First-principles data

DFT-r2SCAN predicts that La$_{2}$Rh$_{4}$ZnSb$_{3}$ (P-4m2) has a modulus of elasticity in shear of 31.9 GPa, a Young modulus of 88.0 GPa, a ν of 0.38, a volumetric mass density of 8.88 g/cm^3, a bulk modulus B of 122 GPa and a universal anisotropy index (5G_V/G$_{R}$ + K$_{V}$/K$_{R}$ − 6) of 1.4.